* ZrAl3-type Pd3In: PET-MAD-S 1.6 (machine-learned potential) volume of the unit cell 256.2 Å³, number of formula units Z 4, volume per atom 16.01 Å³
* Cs2NaNbOF5 [#107]: SevenNet-0 (machine-learned potential) unit cell volume 363.6 Å³, number of atoms in the cell 20, volume per atom 18.18 Å³
* BiAs [#216]: DFT-PBE cell volume V 302.6 Å³, number of formula units Z 4
* CuPt-type InGaP2: GFN1-xTB (tight binding) volume of the conventional unit cell (hexagonal axes) 289.4 Å³, number of atoms in the cell 12
* L10 AuCu: EAM (force field) (remark: doubtful: it relaxed to a cell whose proportions differ from the given one's by over 8%) unit cell volume (Z = 1) 28.22 Å³
* Pd2Pt3Ag4 [#42]: DFT-r2SCAN cell volume V 573.2 Å³, number of atoms in the cell 36, volume per atom 15.92 Å³
* BaRhCoSnSi [#44]: DFT (LDA) volume of the conventional unit cell 203.7 Å³, number of atoms in the cell 10, volume per atom 20.37 Å³
* Hf2Te [#12]: DFT-r2SCAN unit cell volume 577.4 Å³, number of formula units Z 8, volume per atom 24.06 Å³